Simulation summary

We ran the study of doping limits (r2SCAN, against HSE06's band edges) on zinc silicon phosphide (ZnSiP2) in Pna21 and found that its p-type dopability limit above the valence band edge is -0.15 eV, its depth of the n-type pinning level below the bottom of the conduction band is 0.26 eV and its larger of the n-type and p-type doping limits is 0.26 eV.

When monoclinic Cu2SiS3 is calculated with the study of doping limits (r2SCAN, against HSE06's band edges), the p-type dopability limit above the valence band edge is -0.43 eV and the depth of the n-type pinning level below the bottom of the conduction band is 1.25 eV.